Calculations on GdNi5Si3 (Pnma) with r2SCAN yield a magnetic moment per atom of 0.0 μ_B/atom.
Calculations on Ce1 Cr2 K3 O8 (Cm) with r²SCAN+U yield a magnetic moment per atom of 0.2 μ_B/atom.
Calculations on NaMnZrS3 (Cmcm) with r2SCAN yield a magnetic moment per atom of 0.7 μ_B/atom.
With r2SCAN, we obtain for Ca3 O7 Zr2 (Cmcm) a magnetic moment per atom of 0.0 μ_B/atom.